Simulation summary

We ran r²SCAN+rVV10 with HSE06 band edges on arsenic substituting for selenium (As_Se) in BiAl2Se4 (space group P4/nnc) (growth conditions giving the lowest defect formation energy) (remark: further charges may be stable) and found that its defect formation energy of the +1 charge state for EF at the valence band edge is 0.69 eV, its defect formation energy of the 0 charge state for EF at the valence band edge is 1.26 eV and its defect formation energy of the -1 charge state for EF at the valence band edge is 2.19 eV. When a native titanium interstitial (Ti_i) in α-TiNI (at the chemical potentials of the host's decomposition phases) is calculated with r²SCAN+rVV10 with HSE06 band edges (remark: further charges may be stable), the defect formation energy of the 0 charge state for EF at the valence band edge is 2.29 eV. When O vacancy in ErBi2O4Cl (space group P4/mmm) (in the growth that favours it most) is calculated with r²SCAN with HSE06 band edges (remark: further charges may be stable), the defect formation energy of the +2 charge state for EF at the valence band edge is -3.14 eV. When the barium vacancy (V_Ba) in norsethite BaMg(CO3)2 (space group R-3c) (growth conditions giving the lowest defect formation energy) is calculated with r²SCAN with HSE06 band edges (remark: further charges may be stable), the defect formation energy of the -1 charge state for EF at the valence band edge is 3.93 eV and the defect formation energy of the -2 charge state for EF at the valence band edge is 6.06 eV.